First-principles data

Compound, Symmetry, Case, Functional, Remark, Result
orthorhombic Y4N2S3, "Pnnm, No. 58", "interstitial S (S_i), in the growth limit that most favours this defect", r2SCAN with HSE06 band edges, further charges may be stable, formation energy with Fermi level at valence band top (charge 0) 3.02 eV; formation energy with Fermi level at valence band top (charge -1) 4.62 eV; formation energy with Fermi level at valence band top (charge -2) 5.82 eV
monoclinic Ba2GeTe2Se2, "P2_1/m, No. 11", "Ba-site vacancy (V_Ba), Wyckoff position 2e (0.23, 0.25, 0.56), at the chemical potential limit most favorable to the defect", r2SCAN+rVV10 with HSE06 band edges, -, formation energy with Fermi level at valence band top (charge +2) 1.98 eV; formation energy with Fermi level at valence band top (charge 0) 1.95 eV; formation energy with Fermi level at valence band top (charge -1) 2.02 eV; formation energy with Fermi level at valence band top (charge -2) 2.62 eV
orthorhombic Sc2Se3 (scandium(III) selenide), "Fddd, No. 70", "N at the Se position (N_Se), Wyckoff position 16e (0.37, 0.12, 0.12), at the chemical potential limit most favorable to the defect", r2SCAN with HSE06 band edges, -, formation energy with Fermi level at valence band top (charge +1) 2.75 eV; formation energy with Fermi level at valence band top (charge 0) 2.19 eV; formation energy with Fermi level at valence band top (charge -1) 2.20 eV
α-cristobalite germanium dioxide, -, "As at the Ge position (As_Ge), in the growth limit that most favours this defect", r2SCAN with HSE06 band edges, -, formation energy with Fermi level at valence band top (charge +1) -2.81 eV; formation energy with Fermi level at valence band top (charge -1) 5.13 eV
rhombohedral ZnGaAsS, "R3m, No. 160", "Si at the Ga position (Si_Ga), in the growth limit that most favours this defect", r2SCAN with HSE06 band edges, -, formation energy with Fermi level at valence band top (charge +1) -0.64 eV; formation energy with Fermi level at valence band top (charge 0) 1.26 eV; formation energy with Fermi level at valence band top (charge -1) 3.29 eV
tetragonal Ag2GaAlSe4, "I-4, No. 82", "Ni at the Ga position (Ni_Ga), in the growth limit that most favours this defect", r2SCAN+rVV10 with HSE06 band edges, -, formation energy with Fermi level at valence band top (charge +3) 1.42 eV; formation energy with Fermi level at valence band top (charge +2) 1.62 eV; formation energy with Fermi level at valence band top (charge +1) 1.10 eV; formation energy with Fermi level at valence band top (charge 0) 0.87 eV; formation energy with Fermi level at valence band top (charge -1) 1.70 eV; formation energy with Fermi level at valence band top (charge -2) 3.99 eV
scheelite yttrium niobate, -, "interstitial Y (Y_i), in the growth limit that most favours this defect", r2SCAN with HSE06 band edges, further charges may be stable, formation energy with Fermi level at valence band top (charge +3) -5.56 eV; formation energy with Fermi level at valence band top (charge +2) -2.19 eV
orthorhombic La2TiO5, -, "interstitial H atom (H_i), in the growth limit that most favours this defect", r2SCAN with HSE06 band edges, -, formation energy with Fermi level at valence band top (charge +1) -1.99 eV; formation energy with Fermi level at valence band top (charge -1) 4.64 eV
orthorhombic LaTa3O9, "Pnma, No. 62", "interstitial La (La_i), in the growth limit that most favours this defect", r2SCAN with HSE06 band edges, -, formation energy with Fermi level at valence band top (charge +3) -8.19 eV
sodalite-type tetracalcium trialuminate, -, "interstitial H atom (H_i), in the growth limit that most favours this defect", r2SCAN with HSE06 band edges, -, formation energy with Fermi level at valence band top (charge +1) -2.07 eV; formation energy with Fermi level at valence band top (charge 0) 1.68 eV; formation energy with Fermi level at valence band top (charge -1) 6.08 eV
tetragonal Mg2TeSe, "I-42d, No. 122", "N at the Se position (N_Se), in the growth limit that most favours this defect", r2SCAN+rVV10 with HSE06 band edges, further charges may be stable, formation energy with Fermi level at valence band top (charge 0) 2.03 eV; formation energy with Fermi level at valence band top (charge -1) 2.82 eV
chalcopyrite zinc silicon phosphide, "I-42d, No. 122", "As at the Si position (As_Si), in the growth limit that most favours this defect", r2SCAN with HSE06 band edges, -, formation energy with Fermi level at valence band top (charge +1) 0.05 eV; formation energy with Fermi level at valence band top (charge 0) 1.50 eV; formation energy with Fermi level at valence band top (charge -1) 3.38 eV